Computed values

| Formula | Symmetry | System | Theory | Result |
|---|---|---|---|---|
| Ti(SO4)(OH)2 | P-1 | gap: G0W0 | the Bethe-Salpeter equation (on r²SCAN's bands) | binding energy of the lowest singlet exciton by the Bethe-Salpeter equation 1.740 eV; height of the first bright exciton above the lowest singlet 366 meV; separation of the lowest singlet from the first that isn't dark 46 meV; total oscillator strength of the first bright exciton 0.52 per nm³; best-polarised oscillator strength of the first bright exciton 1.6 per nm³; height of the lowest singlet exciton above the lowest triplet 455.9 meV |
| (HXe)(BO) | R3m | - | the Bethe-Salpeter equation (on r²SCAN's bands) | binding energy of the lowest singlet exciton by the Bethe-Salpeter equation 1.086 eV; height of the lowest singlet exciton above the lowest triplet 1689.7 meV; best-polarised oscillator strength of the first bright exciton 30.0 per nm³; total oscillator strength of the first bright exciton 10.00 per nm³; separation of the lowest singlet from the first that isn't dark 0.000 meV; height of the first bright exciton above the lowest singlet 0.000 meV |
| Ba2OTe | P4/nmm | gap: HSE06 | the Bethe-Salpeter equation (on r²SCAN's bands) | binding energy of the lowest singlet exciton by the Bethe-Salpeter equation 0.193 eV; height of the first bright exciton above the lowest singlet 160 meV; separation of the lowest singlet from the first that isn't dark 160 meV; height of the lowest singlet exciton above the lowest triplet 8.1 meV |
| double perovskite K2LiAlH6 | - | - | the Bethe-Salpeter equation (on r²SCAN's bands) | binding energy of the lowest singlet exciton by the Bethe-Salpeter equation 0.578 eV; separation of the lowest singlet from the first that isn't dark 578 meV; height of the lowest singlet exciton above the lowest triplet 220.3 meV |